{"formula": "Bi2Nb3Se6", "sg": "P63/mcm", "xc": "r2SCAN+rVV10", "wavelength of the dip in R(λ) [nm]": 600, "reflectivity at the dip wavelength [%]": 38}
{"formula": "Ti2SiN", "sg": "P63/mmc", "xc": "PBEsol+DMFT", "largest local d moment surviving at long times in the paramagnet [μ_B]": 0.042, "max. instantaneous d moment [μ_B]": 1.560}
{"formula": "GaK₂F₅", "sg": "C2/m", "xc": "DFT-r2SCAN", "EFG Vzz (Ga) [×10²¹ V/m²]": -3.14, "η of the EFG at Ga": 0.57, "size of the Ga NMR quadrupolar coupling CQ [MHz]": 13.0, "highest nuclear quadrupole resonance frequency of gallium [MHz]": 6.84}
{"formula": "Hf-Al-Si-Zr-O-N glass (cation ratio Hf:Al:Si:Zr = 44:29:17:10, N/(N+O) = 0.19)", "xc": "r2SCAN+rVV10", "remark": "a learned potential made the glass; this method failed its lab check; its conductivities tend to be low", "Allen-Feldman thermal conductivity at 600 K [W/(m K)]": 0.937}
{"formula": "Sr3Pd", "sg": "Cmcm", "xc": "r2SCAN+rVV10", "ε2^inter(3 eV)": 4.4, "ε2^inter(5 eV)": 2.2}
{"formula": "AgBr(111) on top of GeS₂(001)", "xc": "r2SCAN+rVV10", "work of separation W_sep [J/m²]": 0.35, "minimum atom–atom distance between film and substrate [Å]": 2.51, "interfacial dipole energy [eV]": 1.14}
{"formula": "Co2Mn5O8", "sg": "P21", "case": "temperature: 300", "xc": "Boltzmann equation in PET-OMat, on a structure that the potential relaxed and DFT didn't", "mean lattice thermal conductivity κL at 300 K (BTE, machine learning potential) [W/(m K)]": 3.31, "BTE-calculated κ_latt in the direction of easiest heat flow at 300 K (ML interatomic potential) [W/(m K)]": 4.11, "lattice contribution to the thermal conductivity at 300 K, minimized over direction (Boltzmann equation, ML interatomic potential) [W/(m K)]": 2.66, "κph anisotropy ratio (max/min, 300 K, MLFF + BTE)": 1.54, "mean lattice contribution to the thermal conductivity at 300 K with all elements monoisotopic (Boltzmann equation, machine-learnt potential) [W/(m K)]": 3.31, "mode-averaged relative phonon linewidth ⟨Γ/ω⟩ (MLFF + BTE, 300 K) [%]": 2.05}
{"formula": "ZrAsTe", "sg": "Immm", "xc": "DFT-r2SCAN", "ε2^inter(3 eV)": 16, "ε2^inter(5 eV)": 11}
{"formula": "Ti3WC4", "sg": "R-3m", "xc": "DFT-PBEsol", "K0 [GPa]": 298}
{"formula": "KRbH₂Br₄", "sg": "I422", "xc": "r2SCAN+rVV10", "theoretical electronic band gap [eV]": 5.19}
{"formula": "Cd4Te2SeS", "sg": "I-42m", "case": "Cd vacancy", "xc": "r2SCAN+rVV10 with HSE06 band edges", "remark": "further charges may be stable", "trap level Et − Ev (+2/0) [eV]": 0.12, "trap depth Ec − Et (+2/0) [eV]": 1.26, "trap level Et − Ev (0/-2) [eV]": 0.69, "trap depth Ec − Et (0/-2) [eV]": 0.69}
{"formula": "ordered Si₀.₅Sn₀.₅", "sg": "P3m1", "xc": "DFT-HSE06", "ρ [g cm⁻³]": 4.497, "average nearest-neighbor distance [Å]": 2.600, "cell parameter a [Å]": 4.243, "cell parameter along the c axis [Å]": 17.38, "mean Sn-site bond distance (CN = 4) [Å]": 2.601}
{"formula": "CuCNS", "sg": "P63mc", "xc": "BEEF-vdW", "ΔEf [eV/atom]": 0.09}
{"formula": "AlIn₃ScN₅", "sg": "Imm2", "case": "+1% biaxial strain in the (001) plane", "xc": "GAM", "theoretical electronic band gap [eV]": 0.58}
{"formula": "W2SeS3", "sg": "Pm", "xc": "r2SCAN+rVV10", "frequency of the highest phonon mode [cm⁻¹]": 430, "centroid of the phonon DOS [cm⁻¹]": 260, "Debye temperature ΘD based on the mean phonon frequency ⟨ω⟩ [K]": 500, "widest gap in the phonon density of states [cm⁻¹]": 39, "ZPE [meV per atom]": 48.4, "constant-volume specific heat capacity at 298 K [J g⁻¹ K⁻¹]": 0.238}
{"formula": "SrCu3Zn2", "sg": "P6/mmm", "xc": "PBEsol+SOC", "density of states N(E) averaged over approximately EF ± 0.2 eV [states/eV per atom]": 0.347}
{"formula": "Si₃Ge₁₁", "sg": "R3m", "xc": "PET-OMAD-S (machine-learned potential)", "elastic stiffness coefficient c44 [GPa]": 37.43, "VRH Poisson's ratio": 0.247, "estimated Vickers hardness (empirical correlation) [GPa]": 6.373, "polycrystalline longitudinal sound velocity [km/s]": 5.144, "vt (polycrystal) [km/s]": 2.983, "θD from the mean sound velocity [K]": 351.3}
{"formula": "CrRb₂F₅", "sg": "Pnma", "xc": "r2SCAN+U", "vibrational contribution to the free energy at 50 K [meV per atom]": 44, "vibrational contribution to the free energy at 100 K [meV per atom]": 40, "vibrational contribution to the free energy at 200 K [meV per atom]": 23, "vibrational contribution to the free energy at 298 K [meV per atom]": -3, "vibrational contribution to the free energy at 600 K [meV per atom]": -124, "vibrational contribution to the free energy at 1000 K [meV per atom]": -342}
{"formula": "4H-SiC", "case": "cadmium substitutional on carbon, site 2b at 1/3 2/3 0.44", "xc": "DD-RSH-CAM", "remark": "further charges may be stable", "trap level Et − Ev (+1/0) [eV]": 2.02, "trap depth Ec − Et (+1/0) [eV]": 1.34, "trap level Et − Ev (0/-1) [eV]": 2.79, "trap depth Ec − Et (0/-1) [eV]": 0.56, "trap level Et − Ev (-1/-2) [eV]": 3.21, "trap depth Ec − Et (-1/-2) [eV]": 0.15}
{"formula": "Zn₄S₂SeTe", "sg": "P3m1", "case": "neutral sulfur-site vacancy (site 1 of 2), 32-atom cell", "xc": "LMBJ", "remark": "doubtful", "theoretical largest eigenvalue gap in the neighborhood of the Fermi level [eV]": 0.788}
{"formula": "CoBi₃O₆", "sg": "Cmc2₁", "xc": "r2SCAN+U", "hole effective mass along the c axis [mₑ]": 1.9, "hole effective mass along the a axis [mₑ]": 14, "hole effective mass along [010] [mₑ]": 45}
{"formula": "TiHfCaSrO₆", "sg": "F4̄3m", "xc": "DFT-r2SCAN", "r²SCAN bandgap excluding SOC [eV]": 3.03}
{"formula": "CO", "sg": "Pnma", "case": "at 1 GPa", "xc": "DD-r2SCANH", "theoretical electronic band gap [eV]": 10.94}
{"formula": "FeKF₃", "sg": "Cmmm", "xc": "r2SCAN+U", "shear modulus of elasticity [GPa]": 25.6, "tensile modulus [GPa]": 69.3, "Poisson's ratio (μ)": 0.35, "ρ [g cm⁻³]": 3.61, "incompressibility K [GPa]": 77.6, "AU": 1.3}
{"formula": "CaAgS₂O₈", "sg": "P1̄", "xc": "DFT-r2SCAN", "C44 [GPa]": 19.2, "C55 [GPa]": 24.8, "C66 [GPa]": 16.0, "C14 [GPa]": -17.5, "C15 [GPa]": -11.0, "C16 [GPa]": 6.1}
{"formula": "Na₄OBr₂", "sg": "I4/mmm", "xc": "DFT-r2SCAN", "ΔEf [eV/atom]": -1.63}
{"formula": "Sn₂Be₂PAs₃", "sg": "C2", "xc": "DFT-HSE06", "atomic volume [Å³ per atom]": 21.5}
{"formula": "AlCr₆Si₂B₆", "sg": "Cmmm", "case": "spin-orbit: if heavy", "xc": "DFT-r2SCAN", "r2SCAN square-wire resistivity ρ (w = 8 nm, T = 300 K, any SOC correction included) [μΩ cm]": 17.0}
{"formula": "Sn₃Sb₄", "sg": "P4̄3m", "xc": "r2SCAN+rVV10", "K0 [GPa]": 35}
{"formula": "VBaO₃", "sg": "R3̄m", "xc": "rVV10", "density of states N(E) averaged over approximately EF ± 0.4 eV [states/eV per atom]": 0.395}
{"formula": "Zn₄Ni₂Ba₃", "sg": "C2/m", "xc": "DFT-r2SCAN", "Ba 5d PDOS at EF (states/eV/Ba atom)": 0.96, "Ni 3d PDOS at EF (states/eV/Ni atom)": 0.51, "Zn 3d PDOS at EF (states/eV/Zn atom)": 0.009}
{"formula": "B3 BeTe", "xc": "DFT-r2SCAN", "ρ [g cm⁻³]": 5.01, "E_hull (compound itself excluded from the hull) [meV per atom]": -465, "atomization energy per atom [eV/atom]": 3.50, "expt.": "density 5.09 g/cm³ (zincblende, calculated density), cohesive energy 661 kJ/mol (heats of formation)"}